DFT results

Compound	Space group	Theory	Remark	Result
ordered Sc₀.₂₅Ga₀.₅Al₀.₂₅N	#25	DFT-r2SCAN	-	volume of the conventional unit cell 95.15 Å³; number of atoms in the cell 8
Hf1 O8 Pb3	#3	DFT-HSE06	-	unit cell volume 158.2 Å³; number of atoms in the cell 12; volume per atom 13.18 Å³
Al1 Ga1 N2 Y6	#225	HSE12+SOC	-	cell volume 853.2 Å³; number of formula units Z 4; volume per atom 21.33 Å³
N1 O2 Zr5	#15	DFT (LDA)	-	volume of the conventional unit cell (32 atoms) 458.2 Å³
Lu2 O1 Sn1	#129	DFT-PBEsol	-	volume of the unit cell (Z = 2) 160.6 Å³
Ge1 O4 Si1	#3	rigid-ion Morse (force field)	doubtful: the cell may not be fully relaxed	volume of the conventional unit cell 259.1 Å³; number of formula units Z 3
xenon (Xe)	#229	r²SCAN+D3(BJ)	-	unit cell volume (2 atoms) 125.8 Å³; volume per atom 62.89 Å³
MgYAu2	P4/mmm	DFT-r2SCAN	-	unit cell volume 81.46 Å³; number of formula units Z 1
lanthanum orthotantalate (LaTaO₄)	#15	DFT-HSE06	-	unit cell volume 329.7 Å³; number of formula units Z 4
beta-zirconium	#229	PET-MAD-S 1.6 (machine-learned potential)	-	cell volume V (2 atoms) 46.36 Å³
MgZrO3	R3c	DFT-PBE	-	unit cell volume (hexagonal axes, 30 atoms) 352.8 Å³; volume per atom 11.76 Å³
strontium gallium sulfide (SrGa₂S₄)	#97	DFT-PBEsol	-	conventional cell volume (14 atoms) 320.2 Å³
Al1 Ir2 Ti1	#225	MACE-MPA-0 (machine-learned potential)	-	unit cell volume 229.0 Å³; number of formula units Z 4; volume per atom 14.31 Å³
Hg1 V1	#166	SCAN+rVV10	not the ground state; doubtful: it relaxed to a cell whose proportions differ from the given one's by over 8%	cell volume (hexagonal axes) 111.0 Å³; number of formula units Z 3; volume per atom 18.50 Å³
barium monotelluride (BaTe)	#194	MS-PBEl	-	unit-cell volume (4 atoms) 178.5 Å³
ordered Sc₀.₅In₀.₅N	#166	DFT-PBEsol	-	unit-cell volume (hexagonal axes) 141.8 Å³; number of atoms in the cell 12; volume per atom 11.82 Å³
C1 N2 Nb1 Ti2	#107	DFT-r2SCAN	-	volume of the conventional unit cell 121.9 Å³; number of formula units Z 2
Cl6 K3 Y1	#148	TM	-	unit cell volume (hexagonal axes) 949.3 Å³; number of formula units Z 3
Ta1 Ti1 W4	#65	TM	-	unit cell volume 193.8 Å³; number of atoms in the cell 12; volume per atom 16.15 Å³
N4 Ti2 Zn3	#160	DFT-r2SCAN	-	cell volume (hexagonal axes, Z = 3) 325.6 Å³; volume per atom 12.06 Å³
Al1 As1 Na3 P1	#12	DFT-PBEsol	-	conventional cell volume (Z = 4) 554.0 Å³; volume per atom 23.08 Å³
WMoSiGe3	Amm2	r²SCAN-L	-	unit-cell volume (12 atoms) 178.4 Å³
TiVC2	P63/mmc	DFT-r2SCAN	-	volume of the conventional unit cell (Z = 2) 75.81 Å³
GeSi2Sb	R-3m	r²SCAN+D4	-	volume of the unit cell (hexagonal axes) 598.3 Å³; number of formula units Z 6
Ru2 Si2 Yb1	#139	DFT-r2SCAN	-	conventional cell volume (Z = 2) 165.3 Å³
Al1 N2 Si1 Ti4	#187	PET-MAD-S 1.6 (machine-learned potential)	-	volume of the unit cell (8 atoms) 102.2 Å³
Cs2TbYS4	P-3m1	r²SCAN+rVV10	-	unit cell volume (8 atoms) 229.4 Å³
Ge1 La1 Zn1	#194	OFR2	-	cell volume (Z = 2) 134.7 Å³
Sr3C	Cmme	DFT-HSE06	-	unit cell volume (Z = 4) 602.7 Å³
C₁₄H₁₅NO₂S₂	#4	r²SCAN+rVV10	-	volume of the unit cell 684.8 Å³; number of atoms in the cell 68
Ti2MoWGe4Si4	C222	DFT-r2SCAN	-	unit cell volume 349.8 Å³; number of atoms in the cell 24
Al1 Ga6 In1 N8	#6	PET-OMAD-S+D3(BJ) (machine-learned potential)	-	unit-cell volume 184.5 Å³; number of formula units Z 1; volume per atom 11.53 Å³